Formula & Symmetry & Method & Flatness of the crystal's equilibrium form \\
\hline
HgGa4Sb4Te & R3m & r2SCAN+rVV10 & 1 \\